TiW(100) [Fd-3m] [bcc (100)] contact on CdAs2O6(10-12) [P-31m] by r²SCAN+rVV10 with HSE06 band edges (remark: this method failed a lab check: a barrier's change between two metals on one substrate) => electron barrier height 0.23 eV, hole barrier height 3.99 eV
NiSi2(110) [Fm-3m] contact on C(100) [Fd-3m], coincidence cell 3 by r²SCAN+rVV10 with HSE06 band edges (remark: this method failed a lab check: a barrier's change between two metals on one substrate) => electron barrier height 4.47 eV, hole barrier height 0.836 eV
HfSi2/InAs(110) interface by r²SCAN with HSE06 band edges (remark: this method failed a lab check: a barrier's change between two contacts on one III–V crystal; this method failed a lab check: a barrier's change between two nitrides or other such compounds on Si or Ge) => electron barrier height -0.278 eV, hole barrier height 0.528 eV
a-Nb0.7Ge0.3O2.35 in contact with 4H-SiC by r²SCAN with hybrid band edges (remark: a learned potential made the glass; this method failed a lab check: barrier for electrons) => conduction-band offset ΔE_c (Nb0.7Ge0.3O2.35 relative to 4H-SiC) 0.246 eV
RhGe/4H-SiC(0001) interface by r²SCAN with HSE06 band edges (remark: this method failed its lab check) => electron barrier height 1.65 eV, hole barrier height 1.49 eV
ZrZn/3C-SiC(100) interface by r²SCAN with HSE06 band edges (remark: this method failed its lab check) => electron barrier height 0.16 eV, hole barrier height 2.06 eV
Sb(0001) [R-3m] contact on CaZnF4(001) [I4_1/a] by r²SCAN+rVV10 with HSE06 band edges (remark: this method failed a lab check: a barrier's change between two metals on one substrate) => electron barrier height 1.83 eV, hole barrier height 5.99 eV
Ti(0001) bonded to β-silicon nitride-type Si3N4(10−10) by r²SCAN+rVV10 with HSE06 band edges => electron barrier height 2.81 eV
Ti2C(100) [Fd-3m] contact on ScPdSb(100) [F-43m] by r²SCAN+rVV10 with HSE06 band edges (remark: this method failed a lab check: a barrier's change between two metals on one substrate) => electron barrier height 0.42 eV, hole barrier height -0.02 eV
V3Sn(110) [Pm-3n] contact on TiS3(001) [P2_1/m] by r²SCAN+rVV10 with HSE06 band edges (remark: this method failed a lab check: a barrier's change between two metals on one substrate) => electron barrier height 0.145 eV, hole barrier height 0.941 eV
V2Ga5 on O-terminated diamond(111) by r²SCAN with HSE06 band edges (remark: this method failed its lab check) => electron barrier height 3.30 eV, hole barrier height 2.00 eV
YB12(110) [Fm-3m] contact on AlP(110) [F-43m] by r²SCAN+rVV10 with HSE06 band edges (remark: this method failed a lab check: a barrier's change between two metals on one substrate) => electron barrier height 0.274 eV, hole barrier height 1.99 eV